Simulation summary

Task: estimate the DFT-r2SCAN result for GaLa3Sn2 (Pnma).
Answer: Ga–Sn nearest-neighbor distance 2.80 angstrom, La–Ga nearest-neighbor distance 3.13 angstrom and La–Sn nearest-neighbor distance 3.27 angstrom

Q: What does DFT-r2SCAN give for AgBi3Cl2O4 (Amm2)?
A: The Bi–O nearest-neighbor distance is 2.22 angstrom, the Ag–O nearest-neighbor distance is 2.49 angstrom and the Ag–Cl nearest-neighbor distance is 3.13 angstrom.

Q: What does DFT-r2SCAN give for Sc8NiAu2 (C2/m)?
A: The Sc–Ni nearest-neighbor distance is 2.64 angstrom and the Sc–Au nearest-neighbor distance is 2.70 angstrom.

Q: What does DFT-r2SCAN give for Ir2LaMg4 (P42/mnm)?
A: The Mg–Ir nearest-neighbor distance is 2.70 angstrom and the La–Ir nearest-neighbor distance is 3.03 angstrom.

Q: What does DFT-r2SCAN give for Mn2Ti3W (P4/mmm)?
A: The Ti–Mn nearest-neighbor distance is 2.67 angstrom and the Ti–W nearest-neighbor distance is 2.72 angstrom.

Task: estimate the r²SCAN+U result for Co2O4Rb (Pmmn).
Answer: Co–O nearest-neighbor distance 1.87 angstrom and Rb–O nearest-neighbor distance 2.73 angstrom

Task: estimate the DFT-r2SCAN result for CaIn5Sc4 (P4/mmm).
Answer: Sc–In nearest-neighbor distance 3.08 angstrom and Ca–In nearest-neighbor distance 3.30 angstrom

Task: estimate the DFT-r2SCAN result for Al3Au6Eu2 (R-3c).
Answer: Au–Al nearest-neighbor distance 2.58 angstrom and Eu–Au nearest-neighbor distance 3.24 angstrom

Q: What does r²SCAN+rVV10 give for RbPuSn2F8 (P2/m)?
A: The Sn–F nearest-neighbor distance is 2.09 angstrom, the Pu–F nearest-neighbor distance is 2.22 angstrom and the Rb–F nearest-neighbor distance is 2.75 angstrom.

Q: What does DFT-r2SCAN give for TbGa3 (Pm-3m)?
A: The Tb–Ga nearest-neighbor distance is 3.00 angstrom.

Q: What does r²SCAN+U give for V3O2F5 (Immm)?
A: The V–O nearest-neighbor distance is 1.90 angstrom and the V–F nearest-neighbor distance is 1.95 angstrom.

Task: estimate the DFT-r2SCAN result for Ni8PY2 (Amm2).
Answer: Ni–P nearest-neighbor distance 2.14 angstrom, distance between nearest nickel atoms 2.38 angstrom and Y–Ni nearest-neighbor distance 2.77 angstrom

Task: estimate the DFT-r2SCAN result for C5Ti5V (C2/m).
Answer: Ti–C nearest-neighbor distance 2.05 angstrom and V–C nearest-neighbor distance 2.13 angstrom

Q: What does r²SCAN+rVV10 give for AgSe2Y (P3m1)?
A: The Ag–Se nearest-neighbor distance is 2.57 angstrom and the Y–Se nearest-neighbor distance is 2.82 angstrom.

Task: estimate the DFT-r2SCAN result for YIrB (P-6m2).
Answer: Ir–B nearest-neighbor distance 2.11 angstrom and Y–B nearest-neighbor distance 3.02 angstrom

Q: What does r²SCAN+rVV10 give for Au4Bi2InSb (I4/mmm)?
A: The Au–In nearest-neighbor distance is 2.82 angstrom, the Au–Bi nearest-neighbor distance is 2.87 angstrom and the Au–Sb nearest-neighbor distance is 2.88 angstrom.